Compound, Space group, Functional, Result
ZnHg3Te4, P-43m, PBEsol, unit cell volume 261.8 Å³; number of formula units Z 1; volume per atom 32.73 Å³
K3Lu(PO4)2, P21/m, r2SCAN, unit cell volume (Z = 2) 404.0 Å³
calcium magnesium fluoride (CaMgF4), "I41md, no. 109", PBEsol, unit-cell volume 318.5 Å³; number of formula units Z 4
BaMnS2, P4/nmm, r2SCAN+rVV10, conventional cell volume (8 atoms) 195.7 Å³; volume per atom 24.46 Å³
barium osmium hydride (Ba2OsH6), "Fm-3m, no. 225", MS1, unit cell volume (36 atoms) 523.5 Å³; volume per atom 14.54 Å³
Rb-Al-In compound Rb4Al5In, "Imm2, no. 44", MACE-MPA-0 (machine-learned potential), conventional cell volume 665.6 Å³; number of formula units Z 2
anti-ThCr2Si2-type Er2BiO2, -, HSE06, unit cell volume 198.1 Å³; number of atoms in the cell 10
Mo-Co-Ga compound MoCo4Ga3, "I4/mmm, no. 139", PBEsol, cell volume 190.9 Å³; number of atoms in the cell 16; volume per atom 11.93 Å³
La-Zn-Al compound LaZn2Al2, "I4/mmm, no. 139", r2SCAN, cell volume V (10 atoms) 197.6 Å³
scandium copper selenide (Sc2CuSe), "Cmcm, no. 63", PET-OMAD-S (machine-learned potential), conventional cell volume (16 atoms) 296.0 Å³
HfAu2Al, Fm-3m, PBEsol, unit cell volume 279.9 Å³; number of formula units Z 4
manganese molybdenum nitride (MnMoN2), "Pbcm, no. 57", r2SCAN, volume of the unit cell (16 atoms) 160.6 Å³
magnesium hafnium nitride (MgHfN2), "I41/amd, no. 141", HSE06, volume of the unit cell (16 atoms) 178.4 Å³
YBO3, Pnma, r2SCAN, unit-cell volume (Z = 4) 240.2 Å³; volume per atom 12.01 Å³
Sc-Pd-Cu compound Sc2PdCu2, "I4/mmm, no. 139", PBEsol, unit cell volume 157.2 Å³; number of atoms in the cell 10
In2GeSe4, P63mc, r2SCAN+rVV10, cell volume (14 atoms) 344.4 Å³
Ti-Pd-Ga-Bi compound Ti2Pd2GaBi, "I-42d, no. 122", r2SCAN, volume of the conventional unit cell (24 atoms) 460.8 Å³; volume per atom 19.20 Å³
Hf4TaN4, I4/m, r2SCAN, volume of the conventional unit cell (18 atoms) 225.0 Å³
lanthanum nickel zinc germanide (La2Ni4ZnGe3), "P-4m2, no. 115", PBEsol, conventional cell volume (Z = 1) 165.9 Å³; volume per atom 16.59 Å³
niobium nickel aluminum germanide (Nb2Ni4Al3Ge3), "I4/mmm, no. 139", r2SCAN, conventional cell volume 322.0 Å³; number of atoms in the cell 24; volume per atom 13.41 Å³
yttrium nickel gallium silicide (Y3NiGa3Si2), "P-62m, no. 189", PBEsol, unit-cell volume (9 atoms) 163.5 Å³
MgHg4STe4, "Cm, no. 8", PET-MAD-S 1.6 (machine-learned potential), cell volume 665.1 Å³; number of formula units Z 2
Hf-Zr-Mo-Ni compound Hf6Zr3Mo4Ni, "P63/mmc, no. 194", PBE, volume of the unit cell 556.1 Å³; number of atoms in the cell 28
yttrium hafnium nitride (YHfN2), "R-3m, no. 166", mBEEF, "unit-cell volume (hexagonal axes, Z = 3) 152.5 Å³"